Simulation summary

At the r2SCAN+rVV10 level, monolayer MoSSe (S side down) on NiSi2(111) shows an unrelaxed work of separation W_sep of 0.387 J/m^2, an out-of-plane spacing between the 2D layer and the electrode of 3.01 Å, a work function Φ of the contact of 4.56 eV and a vacuum level shift on adding the 2D layer of -0.539 eV.